Within DFT (r2SCAN), LaPtAg (Pnma) is found to have a width of hyperbolic range of 0.00 eV and a mean interband ε2 from 800 to 2500 nm of 37.
hexagonal V₄AuInC₂ (P-6m2) was studied in DFT (r2SCAN), where its width of hyperbolic range equals 0.00 eV and its mean interband ε2 from 800 to 2500 nm equals 40.
trigonal Sr₂PtSn₆ (P-3m1) was studied in DFT (r2SCAN), where its width of hyperbolic range equals 0.00 eV and its mean interband ε2 from 800 to 2500 nm equals 40.
monoclinic Ag₃Ga₇ (C2/m) was studied in DFT (r2SCAN), where its width of hyperbolic range equals 0.00 eV and its mean interband ε2 from 800 to 2500 nm equals 74.
CaMgPt (Pnma) was studied in DFT (r2SCAN), where its width of hyperbolic range equals 0.00 eV and its mean interband ε2 from 800 to 2500 nm equals 29.
Within DFT (r2SCAN), rhombohedral Sc₄Pd₂AgGa (R-3m) is found to have a width of hyperbolic range of 0.00 eV and a mean interband ε2 from 800 to 2500 nm of 22.
Y2Mg5 (Ibam) was studied in DFT (r2SCAN), where its width of hyperbolic range equals 0.00 eV and its mean interband ε2 from 800 to 2500 nm equals 40.
Within DFT (r2SCAN), tetragonal Sr₂Au₄Zn₃Bi (P-4m2) is found to have a width of hyperbolic range of 0.00 eV and a mean interband ε2 from 800 to 2500 nm of 50.
Within DFT (r2SCAN), tetragonal Cu₅ZnP (P4/mmm) is found to have a width of hyperbolic range of 0.00 eV and a mean interband ε2 from 800 to 2500 nm of 27.
Sc2Au8Zn (Immm) was studied in DFT (r2SCAN), where its width of hyperbolic range equals 0.00 eV and its mean interband ε2 from 800 to 2500 nm equals 38.
Within DFT (r2SCAN), monoclinic La₈Zn₂Al (C2/m) is found to have a width of hyperbolic range of 0.00 eV and a mean interband ε2 from 800 to 2500 nm of 53.
Within DFT (r2SCAN), orthorhombic ZrNb₅Mo₆ (Immm) is found to have a width of hyperbolic range of 0.00 eV and a mean interband ε2 from 800 to 2500 nm of 35.